Simulation summary

Within r2SCAN+rVV10, C14S4F8 (P21/c, No. 14) is found to have a volume of the unit cell of 692.1 Å³ and a number of atoms in the cell of 52.

Within rev-vdW-DF2, Hg4Se3S (P-1, No. 2) is found to have a unit cell volume of 426.5 Å³, a number of formula units Z of 2 and a volume per atom of 26.66 Å³.

Within r2SCAN+U+rVV10, CoICl (I212121) is found to have a conventional cell volume (12 atoms) of 375.1 Å³.

Within r2SCAN+D3(BJ), Mg2Al2Se5 (magnesium aluminum selenide) (P-3m1, No. 164) is found to have a volume of the unit cell of 206.9 Å³ and a number of formula units Z of 1.

Within r2SCAN, Sr2Mg2SiSn (P21/m, No. 11) is found to have a unit-cell volume (12 atoms) of 336.7 Å³.

NiMn2I2 (nickel manganese iodide) (P-3m1, No. 164) was studied in r2SCAN+rVV10, where its unit cell volume equals 118.7 Å³ and its number of atoms in the cell equals 5.

γ-CuI (F-43m) was studied in r2SCAN, where its unit cell volume (Z = 4) equals 218.5 Å³.

SrGaS3 (C2) was studied in r2SCAN, where its conventional cell volume equals 3826 Å³ and its number of formula units Z equals 32.

Mg5Cd (P-62m) was studied in PBEsol, where its unit cell volume equals 129.6 Å³ and its number of formula units Z equals 1.

Within HSE06, Rb2GeClI3 (Immm, No. 71) is found to have a volume of the conventional unit cell of 582.0 Å³ and a number of atoms in the cell of 14.

Mo2SeTe3 (P3m1, No. 156) was studied in rev-vdW-DF2, where its cell volume equals 144.3 Å³ and its number of formula units Z equals 1.

Within PBE, Ga2AlSb3 (gallium aluminum antimonide) (I-4m2, No. 119) is found to have a unit cell volume of 365.6 Å³ and a number of atoms in the cell of 12.